First-principles data

TmPtAl in Pnma by r2SCAN -> density of states at the Fermi energy 0.39 per eV per atom
Ba<sub>2</sub>Pt<sub>3</sub>CuSi<sub>4</sub> in P-4m2 by r2SCAN -> density of states at the Fermi energy 0.53 per eV per atom
Ti<sub>4</sub>InC<sub>3</sub> in P6<sub>3</sub>/mmc by r2SCAN -> density of states at the Fermi energy 0.26 per eV per atom
GdMg<sub>3</sub> in Fm-3m by r2SCAN -> density of states at the Fermi energy 0.36 per eV per atom
Ti<sub>2</sub>V<sub>5</sub>W<sub>5</sub> in P3m1 by r2SCAN -> density of states at the Fermi energy 0.82 per eV per atom
Y<sub>5</sub>PS<sub>4</sub> in I4/m by r2SCAN -> density of states at the Fermi energy 0.43 per eV per atom
ScZn<sub>2</sub>Sn<sub>2</sub> in Cmcm by r2SCAN -> density of states at the Fermi energy 0.26 per eV per atom
BaMg<sub>2</sub>Zn<sub>9</sub> in R-3m by r2SCAN -> density of states at the Fermi energy 0.26 per eV per atom
Ca<sub>2</sub>Au<sub>6</sub>Si<sub>3</sub> in P-62m by r2SCAN -> density of states at the Fermi energy 0.44 per eV per atom
Y<sub>4</sub>ZnAl<sub>12</sub> in Im-3m by r2SCAN -> density of states at the Fermi energy 0.38 per eV per atom
Ta3C2 in P-3m1 by r2SCAN -> density of states at the Fermi energy 0.27 per eV per atom
Sr<sub>5</sub>In<sub>6</sub> in P-6m2 by r2SCAN -> density of states at the Fermi energy 0.46 per eV per atom
Ca<sub>2</sub>Ni<sub>3</sub>IrSn<sub>4</sub> in P-4m2 by r2SCAN -> density of states at the Fermi energy 0.45 per eV per atom
MgFeSn2 in Cmcm by r2SCAN -> density of states at the Fermi energy 0.48 per eV per atom
FeRh<sub>2</sub>Ir in Cm by r2SCAN -> density of states at the Fermi energy 0.84 per eV per atom
CoSn<sub>4</sub> in Ccce by r2SCAN -> density of states at the Fermi energy 0.38 per eV per atom
EuPaAs<sub>2</sub> in R-3m by r2SCAN+rVV10 -> density of states at the Fermi energy 0.93 per eV per atom
Li<sub>3</sub>Ce<sub>2</sub>PaS<sub>6</sub> in C2/m by r2SCAN -> density of states at the Fermi energy 0.51 per eV per atom
Sc<sub>5</sub>Al in P4/mmm by r2SCAN -> density of states at the Fermi energy 0.56 per eV per atom
YbAuAl in Pnma by r2SCAN -> density of states at the Fermi energy 0.76 per eV per atom
Y<sub>5</sub>Hf<sub>3</sub>N<sub>8</sub> in R-3m by r2SCAN -> density of states at the Fermi energy 0.20 per eV per atom
Mg<sub>3</sub>Rh<sub>2</sub>PtIn<sub>3</sub> in P-62m by r2SCAN -> density of states at the Fermi energy 0.40 per eV per atom
ordered SrGa<sub>1.5</sub>Al<sub>0.5</sub> in P-6m2 by r2SCAN -> density of states at the Fermi energy 0.41 per eV per atom
Nb<sub>2</sub>Ni<sub>2</sub>Rh in P4/mbm by r2SCAN -> density of states at the Fermi energy 0.41 per eV per atom
Fe<sub>2</sub>IrCu in Cmmm by r2SCAN -> density of states at the Fermi energy 0.51 per eV per atom
VPd<sub>5</sub> in Cmmm by r2SCAN -> density of states at the Fermi energy 1.03 per eV per atom
WPd<sub>2</sub>Cu in R3m by r2SCAN -> density of states at the Fermi energy 0.80 per eV per atom
La<sub>4</sub>Bi<sub>4</sub>O<sub>3</sub>S<sub>8</sub>F in I-42m by r2SCAN+rVV10 -> density of states at the Fermi energy 0.19 per eV per atom
MgRh<sub>3</sub>Al<sub>2</sub> in P4/mmm by r2SCAN -> density of states at the Fermi energy 0.20 per eV per atom
Pd<sub>6</sub>Au<sub>2</sub>Sb in C2/m by r2SCAN -> density of states at the Fermi energy 0.54 per eV per atom
K2AgNiBr6 in I4/m by r2SCAN+U+rVV10 -> density of states at the Fermi energy 0.095 per eV per atom
Pd<sub>12</sub>Cu<sub>5</sub>Au in C2/m by r2SCAN -> density of states at the Fermi energy 1.09 per eV per atom